Calculations on β-tricalcium dinitride with r2SCAN yield a mean energy of the longitudinal polar phonons of 61 meV. Calculations on potassium hexaiodotellurate(IV) [P2<sub>1</sub>/c] with r2SCAN+rVV10 and r2SCAN yield a mean energy of the longitudinal polar phonons of 17 meV. With r2SCAN+rVV10 and r2SCAN, we obtain for oxovanadium(V) phosphate [P4/n] a mean energy of the longitudinal polar phonons of 91 meV. With r2SCAN, we obtain for Ca<sub>2</sub>BaO<sub>3</sub> [P-3m1] a mean energy of the longitudinal polar phonons of 59 meV. Calculations on Mg<sub>2</sub>SeS [R-3m] with r2SCAN yield a mean energy of the longitudinal polar phonons of 44 meV. With r2SCAN+rVV10 and r2SCAN, we obtain for Sc<sub>5</sub>CuTe<sub>8</sub> [F-43m] a mean energy of the longitudinal polar phonons of 29 meV. Calculations on Sr2PtHfO6 [C2/m] with r2SCAN yield a mean energy of the longitudinal polar phonons of 60 meV. Calculations on Zr2RuPtSb2 [I-42d] with r2SCAN yield a mean energy of the longitudinal polar phonons of 30 meV. Calculations on Zn<sub>3</sub>CdO<sub>4</sub> [P3m1] with r2SCAN yield a mean energy of the longitudinal polar phonons of 63 meV. Calculations on Cd<sub>2</sub>Si<sub>2</sub>AsP<sub>3</sub> [C2] with r2SCAN yield a mean energy of the longitudinal polar phonons of 37 meV. With r2SCAN, we obtain for Zn<sub>2</sub>Ba<sub>2</sub>O<sub>2</sub>TeSe [P3m1] a mean energy of the longitudinal polar phonons of 32 meV. Calculations on VAgK<sub>2</sub>Se<sub>4</sub> [Fddd] with r2SCAN+rVV10 and r2SCAN yield a mean energy of the longitudinal polar phonons of 17 meV. Calculations on YAuO3 [P21/m] with r2SCAN yield a mean energy of the longitudinal polar phonons of 51 meV. With r2SCAN+rVV10 and r2SCAN, we obtain for K<sub>2</sub>GeSe<sub>3</sub> [P-1] a mean energy of the longitudinal polar phonons of 20 meV. Calculations on CdAlBiTe [R3m] with r2SCAN+rVV10 and r2SCAN yield a mean energy of the longitudinal polar phonons of 24 meV. With r2SCAN, we obtain for CdCu<sub>2</sub>SiSe<sub>3</sub>S [Cm] a mean energy of the longitudinal polar phonons of 26 meV. With r2SCAN, we obtain for lutetium orthoniobate [P2/c] a mean energy of the longitudinal polar phonons of 71 meV. With r2SCAN, we obtain for perovskite RhBiO<sub>3</sub> a mean energy of the longitudinal polar phonons of 25 meV. Calculations on Ga<sub>2</sub>Ag<sub>2</sub>GeO<sub>6</sub> [C2/m] with r2SCAN yield a mean energy of the longitudinal polar phonons of 67 meV. Calculations on Mg<sub>2</sub>Si<sub>2</sub>AsP<sub>3</sub> [C2] with r2SCAN yield a mean energy of the longitudinal polar phonons of 52 meV. With r2SCAN+rVV10 and r2SCAN, we obtain for Ge<sub>2</sub>SiAs<sub>3</sub> [C2/m] a mean energy of the longitudinal polar phonons of 28 meV. Calculations on CuYOS [P4/nmm] with r2SCAN yield a mean energy of the longitudinal polar phonons of 40 meV. Calculations on NbNaO<sub>2</sub>F<sub>2</sub> [P2<sub>1</sub>/c] with r2SCAN yield a mean energy of the longitudinal polar phonons of 68 meV.